When CdI2-type MgBr2 in P-3m1, trigonal is calculated with PBE+D3(BJ), the volume of the unit cell (3 atoms) is 78.91 Å³. We ran PBEsol+D3(BJ) on InBPSb in R3m, rhombohedral and found that its conventional cell volume (hexagonal axes) is 255.2 Å³, its number of formula units Z is 3 and its volume per atom is 21.26 Å³. When the indium bismuth sulfide In3Bi3S8 in R-3m, rhombohedral is calculated with GGA-PBEsol, the unit cell volume (hexagonal axes) is 1106 Å³ and the number of formula units Z is 3. When the titanium cobalt germanide TiCo2Ge in Fm-3m, cubic is calculated with SevenNet-l3i5 (machine-learned potential), the volume of the unit cell (16 atoms) is 199.7 Å³. When Sr2Ni3 intermetallic in P-3m1, trigonal is calculated with HSE06, the volume of the conventional unit cell (Z = 1) is 125.5 Å³. We ran MACE-MPA-0 (a learned potential that was trained on PBE), at its own relaxed structure and not DFT's on rock-salt CeN and found that its cell volume V (8 atoms) is 128.4 Å³. We ran MS1 on Ca2OS in R-3m, rhombohedral and found that its volume of the conventional unit cell (hexagonal axes) is 222.9 Å³ and its number of atoms in the cell is 12. We ran Tersoff (force field) on Ge7Si in Cm and found that its unit cell volume is 356.4 Å³, its number of atoms in the cell is 16 and its volume per atom is 22.28 Å³. We ran PET-OMat-S (machine-learned potential) on SnMg4S4Te in R3m, rhombohedral and found that its unit cell volume (hexagonal axes) is 623.9 Å³ and its number of atoms in the cell is 30. When the thallium yttrium telluride TlYTe2 in R-3m, rhombohedral is calculated with r²SCAN+rVV10, the unit cell volume (hexagonal axes, 12 atoms) is 411.0 Å³. When Ti2ZnGa3 intermetallic in P2/m, monoclinic is calculated with HSE12s, the unit-cell volume is 91.87 Å³ and the number of atoms in the cell is 6. We ran PET-OMAD-S (machine-learned potential) on Ag5Te2S in C2/c, monoclinic and found that its conventional cell volume (32 atoms) is 771.4 Å³.